DFT results

compound; symmetry; theory; remark; result
RhPd4Ag; Fddd; DFT (r2SCAN); -; "volume of the unit cell 727.2 Å³; number of atoms in the cell 48"
rhombohedral Ni6InSn5; R32, No. 155; BEEF-vdW; -; volume of the unit cell (hexagonal axes, 36 atoms) 647.1 Å³
tetragonal Sc3RuAg2; P4/mmm, No. 123; DFT (r2SCAN); -; "unit cell volume 111.9 Å³; number of atoms in the cell 6"
cubic KB3H3; Fm-3m, No. 225; PET-OMat-S (machine-learned potential); -; "unit cell volume (Z = 8) 714.5 Å³; volume per atom 12.76 Å³"
tetragonal Ce(IO3)4; P4_2/n, No. 86; r2SCAN+rVV10; -; "unit cell volume 509.3 Å³; number of formula units Z 2"
orthorhombic NbV2Sb; Cmcm, No. 63; DFT (r2SCAN); -; "volume of the conventional unit cell 274.1 Å³; number of formula units Z 4"
In2AlSbAs2; Imm2; revTPSS; -; "cell volume 343.6 Å³; number of atoms in the cell 12; volume per atom 28.63 Å³"
tetragonal Mn5Ga2Al; I4/mmm, No. 139; MACE-MPA-0 (machine-learned potential); not the ground state; "volume of the unit cell 210.8 Å³; number of atoms in the cell 16"
tetragonal Cs2MgBr2Cl2; I4/mmm, No. 139; DFT-PBEsol; -; "volume of the conventional unit cell 455.6 Å³; number of formula units Z 2"
tetragonal GeSiO4; P-42_1m, No. 113; SCAN; -; "unit cell volume (12 atoms) 102.7 Å³; volume per atom 8.562 Å³"
tetragonal YOF (yttrium oxyfluoride); P4/nmm, No. 129; SevenNet-0 (machine-learned potential); -; "unit cell volume 72.24 Å³; number of formula units Z 2"
tetragonal PtLi8; I4/mmm, No. 139; BEEF-vdW; -; "unit-cell volume 301.9 Å³; number of atoms in the cell 18"
rhombohedral ScInGaAlO6; R3, No. 146; DFT (r2SCAN); -; "unit cell volume (hexagonal axes) 309.8 Å³; number of atoms in the cell 30; volume per atom 10.33 Å³"
C15 HfCo2; Fd-3m, No. 227; optB86b-vdW; -; "unit cell volume 316.6 Å³; number of atoms in the cell 24"
half-Heusler titanium cobalt antimonide; -; DFT (r2SCAN); -; "volume of the unit cell 200.6 Å³; number of formula units Z 4"
tetragonal Ge3SnSe2Te2; P4mm, No. 99; hybrid DFT (HSE06); -; "cell volume V 209.8 Å³; number of atoms in the cell 8"
PrB6; Pm-3m; DFT (r2SCAN); -; "cell volume 70.98 Å³; number of atoms in the cell 7"
orthorhombic Mg5PdSn12O30; Amm2, No. 38; hybrid DFT (HSE06); -; "conventional cell volume 1254 Å³; number of atoms in the cell 96; volume per atom 13.06 Å³"
orthorhombic Ac9Sb4As2N3; Pnma, No. 62; r2SCAN+rVV10; -; "unit cell volume (Z = 4) 2338 Å³; volume per atom 32.47 Å³"
monoclinic CdAl2Se2Te2; C2, No. 5; SevenNet-0 (machine-learned potential); -; "unit cell volume 416.2 Å³; number of formula units Z 2"
tetragonal Y4Ga2N; I4/mmm, No. 139; DFT (r2SCAN); -; "conventional cell volume 326.2 Å³; number of atoms in the cell 14"
BaFe2Si2; I4/mmm; DFT-PBEsol; -; unit cell volume (Z = 2) 182.8 Å³
orthorhombic CaRhFeAsP; Imm2, No. 44; mBEEF; -; "volume of the unit cell 166.6 Å³; number of formula units Z 2"
tetragonal Pt2CuIn; I4/mmm, No. 139; PET-OMat-S (machine-learned potential); -; conventional cell volume (8 atoms) 126.6 Å³